Within r²SCAN, orthorhombic Al₂CoGa (Pnma, #62) is found to have a unit cell volume (16 atoms) of 225.4 Å³.
Within PET-OMat-S (machine-learned potential), trigonal MnV₂ (P3̄m1, #164) is found to have a unit cell volume (Z = 2) of 73.81 Å³.
HfNb2TiN2 (Pm) was studied in r2SCAN+SOC, where its unit cell volume equals 81.36 Å³, its number of atoms in the cell equals 6 and its volume per atom equals 13.56 Å³.
orthorhombic Au₃CuNi₂Sn₂ (Amm2, #38) was studied in PET-OMat-S (machine-learned potential), where its unit cell volume equals 275.3 Å³ and its number of atoms in the cell equals 16.
CdI2-type Se₂Sn was studied in PBE+D3(BJ), where its unit cell volume equals 76.71 Å³, its number of formula units Z equals 1 and its volume per atom equals 25.57 Å³.
triclinic CuO₆S₂Sr (P1̄, #2) was studied in r²SCAN, where its unit cell volume equals 582.4 Å³ and its number of atoms in the cell equals 40.
Within r²SCAN, AgHg2AlSe2S2 (P1) is found to have a unit cell volume of 403.6 Å³ and a number of formula units Z of 2.
Within r²SCAN, trigonal BGa₃N₈Sc₄ (P3m1, #156) is found to have a unit cell volume (16 atoms) of 197.6 Å³.
Within mBEEF, Pb4Sn2SeTe5 (P3m1) is found to have a unit cell volume of 392.9 Å³ and a number of formula units Z of 1.
cubic Li₃NbS₄ (P4̄3m, #215) was studied in r²SCAN, where its unit cell volume equals 224.2 Å³ and its number of atoms in the cell equals 8.
tetragonal ordered Sn₀.₇₅Si₀.₂₅ (P4̄m2, #115) was studied in GGA-PBEsol, where its unit cell volume (4 atoms) equals 129.1 Å³ and its volume per atom equals 32.27 Å³.
Within r²SCAN, half-Heusler AsCoZr is found to have a unit cell volume of 195.5 Å³ and a number of formula units Z of 4.